K2BaYF8 (space group I-4m2)
functional: r2SCAN meta-GGA
orbital-resolved DOS at E_F for Ba 5d (eV⁻¹ per Ba atom): 0.022
orbital-resolved DOS at E_F for Y 4d (eV⁻¹ per Y atom): 0.003
orbital-resolved DOS at E_F for F 2p (eV⁻¹ per F atom): 0.98

Ag1 Au5 Sc6 (space group Cmmm, orthorhombic)
functional: r2SCAN meta-GGA
orbital-resolved DOS at E_F for Sc 3d (eV⁻¹ per Sc atom): 0.79
orbital-resolved DOS at E_F for Ag 4d (eV⁻¹ per Ag atom): 0.075
orbital-resolved DOS at E_F for Au 5d (eV⁻¹ per Au atom): 0.086

Al2 Pd3 Ti4 (space group C2/m, monoclinic)
functional: r2SCAN meta-GGA
orbital-resolved DOS at E_F for Ti 3d (eV⁻¹ per Ti atom): 0.89
orbital-resolved DOS at E_F for Pd 4d (eV⁻¹ per Pd atom): 0.22
orbital-resolved DOS at E_F for Al 3p (eV⁻¹ per Al atom): 0.28

Ag1 Au1 La1 Mg1 (space group F-43m, cubic)
functional: r2SCAN meta-GGA
orbital-resolved DOS at E_F for La 5d (eV⁻¹ per La atom): 1.99
orbital-resolved DOS at E_F for La 4f (eV⁻¹ per La atom): 0.13
orbital-resolved DOS at E_F for Ag 4d (eV⁻¹ per Ag atom): 0.080
orbital-resolved DOS at E_F for Au 5d (eV⁻¹ per Au atom): 0.10